When ScNbP2I2 [Pm] is calculated with PBE+D3(BJ), the volume of the unit cell is 160.6 Å³ and the number of formula units Z is 1.
When As1 N2 P1 V4 [P-6m2] is calculated with TM, the volume of the conventional unit cell (8 atoms) is 89.75 Å³.
When Cd2 S1 Se2 Zn1 [Cmc21] is calculated with HSE06, the cell volume V (Z = 4) is 615.8 Å³.
We ran PET-MAD-S 1.6 (machine-learned potential) on Cu2HgGeTe4 [Fmm2] and found that its cell volume is 920.4 Å³ and its number of formula units Z is 4.